- Ca$_{2}$PN$_{3}$ (Cmce, no. 64): r²SCAN+U, at the ground state's structure Eu²⁺ 5d level depth below the CBM (est.) 0.31 eV